DFT results

With HSE06, we obtain for a C substitutional on N (C_{N}) in alpha-Si3N4 (Wyckoff position 2a (0, 0, 0.29)) a (0/+1) charge transition level above the VBM of 1.46 eV, a (0/+1) charge transition level below the CBM of 4.68 eV, a (−1/0) charge transition level above the VBM of 2.56 eV and a (−1/0) charge transition level below the CBM of 3.57 eV. With HSE06, we obtain for a Sn substitutional on Sb (Sn_{Sb}) in GeSb2Te4 (R3m) (Wyckoff position 3a (0, 0, 0.48)) a (−1/0) charge transition level above the VBM of 0.00 eV and a (−1/0) charge transition level below the CBM of 0.40 eV. Calculations on the vacancy–P complex (V_{Cd}–P_{Te}) in zinc-blende CdTe with HSE06 (remark: the host may rearrange around P_Te–v_Cd(-1); P_Te–v_Cd can rearrange into a lower defect) yield a (−2/−1) charge transition level above the VBM of 0.93 eV and a (−2/−1) charge transition level below the CBM of 0.58 eV. With r2SCAN, we obtain for a Pd substitutional on In (Pd_{In}) in glassy O-In (40 at.% In, balance O) (site-averaged) (remark: the same calculation in HSE06 failed its lab check; a learned potential made the glass; only 2 of 6 sites gave a value) a (−3/−2) charge transition level above the VBM of 2.40 eV.